When orthorhombic Y₅PtBi₂ (space group Pnma, No. 62) is calculated with r2SCAN+rVV10, the E_above_hull is 0.0 meV per atom, the cohesive energy of the solid is 5.10 eV/atom, the density of states at the Fermi level is 0.48 per eV per atom, the unrenormalised electronic heat capacity coefficient is 9.12 mJ/(mol K²), the ρ_calc is 7.83 g/cm3 and the formation energy with SOC is -0.964 eV/atom.